Calculated properties

According to HSE06 hybrid DFT, amorphous Si78Al17Ta5 oxide (remark: a learned potential made the glass) has a theoretical Eg (with band tails) of 5.674 eV.
According to r2SCAN+rVV10, Sc2PTe2 [R-3m, no. 166] has an avg. Bader vol. (Sc) of 11.0 Å^3, an avg. Bader vol. (P) of 28.2 Å^3 and an avg. Bader vol. (Te) of 38.1 Å^3.
At the r2SCAN+U level, NaIn2NpBr6 [R3] shows an E_above_hull of 37 meV per atom and a density of 4.43 g/cm3.
According to r2SCAN meta-GGA, Sc2Ti2Sb2N [I4/mmm, no. 139] has an average QTAIM charge of Sc of 1.50 e, an average QTAIM charge of Ti of 1.28 e, an average QTAIM charge of Sb of -1.81 e and an average QTAIM charge of N of -1.95 e.
According to r2SCAN meta-GGA, CeV2Al20 [Fd-3m] has an avg. Bader vol. (Ce) of 20.5 Å^3, an avg. Bader vol. (V) of 15.0 Å^3 and an avg. Bader vol. (Al) of 16.2 Å^3.
According to GW (G0W0 from HSE06), beta-oxalic acid (C2H2O4) has a theoretical bandgap energy of 7.36 eV.
According to r2SCAN meta-GGA, tetragonal scheelite BiVO4 has an E_above_hull of 0.0 meV per atom, an E_coh of 5.17 eV/atom, a density of 7.06 g/cm3 and a ΔHf (incl. SOC) of -2.022 eV/atom. Experiment gives BiVO4 (pucherite, Pbcn) a density of 6.57 g/cm³ (calculated from X-ray cell).
At the r2SCAN meta-GGA level, ordered YTa0.5Nb0.5Si [P-4m2, no. 115] shows a magnetic moment at the Y site of 0.22 μB, a magnetic moment at the Ta site of 0.03 μB and a magnetic moment at the Nb site of 0.04 μB.